{"compound": "Pb₂Cd₂BeSe₅", "space_group": "Cm, monoclinic", "method": "MACE-MPA-0 (machine-learned potential)", "unit-cell volume [Å³]": 589.5, "number of formula units Z": 2}
{"compound": "ordered Ge₀.₅Si₂.₅N₄", "space_group": "Pm, monoclinic", "method": "PET-MAD-S 1.6 (machine-learned potential)", "volume of the conventional unit cell [Å³]": 149.7, "number of atoms in the cell": 14}
{"compound": "scheelite-type hafnium(IV) silicate", "space_group": "I4₁/a, tetragonal", "method": "r2SCAN meta-GGA", "unit cell volume (Z = 4) [Å³]": 233.0, "volume per atom [Å³]": 9.710}
{"compound": "Nb₂CAs MAX phase", "method": "r2SCAN meta-GGA", "cell volume V (Z = 2) [Å³]": 115.0}